First-principles data

K2IF in P4/mmm was studied in PET-OMAD-S (machine-learned potential) (remark: doubtful: the cell and its end members may not have kept one structure), where its E_mix (ref. KI and KF, both Fm-3m) equals 253.6 meV/atom.